Calculated properties

| crystal | symmetry | functional | λ_dip (reflectance) [nm] | R_min at the reflectivity dip [%] |
|---|---|---|---|---|
| V5Mo4Co | No. 123 | r²SCAN | 430 | 57 |